1. Lu2CoGe2 in C2/m: DFT-PBE unit-cell volume 374.4 Å³, number of formula units Z 4
2. Sn4Se9 in C2/m: r²SCAN+rVV10 unit-cell volume 1401 Å³, number of atoms in the cell 52
3. B4P2AsSb in Cm: DFT-HSE06 cell volume V (Z = 2) 215.4 Å³
4. MnFe5Ni4 in Pmmm: SevenNet-0 (machine-learned potential) conventional cell volume 109.0 Å³, number of formula units Z 1, volume per atom 10.90 Å³